Computed values

According to PBE, YZr2Cu4Si4 (Immm) has a unit-cell volume (22 atoms) of 345.2 Å³ and a volume per atom of 15.69 Å³. According to PBE0, CaSbN (P21/m) has a unit-cell volume of 124.4 Å³ and a number of atoms in the cell of 6. At the MACE-MPA-0 (machine-learned potential) level, CsKPdGe2 (P-6m2) shows a unit-cell volume (5 atoms) of 215.8 Å³ and a volume per atom of 43.16 Å³. According to rev-vdW-DF2, γ-GeTe has a unit-cell volume of 215.9 Å³, a number of atoms in the cell of 8 and a volume per atom of 26.99 Å³.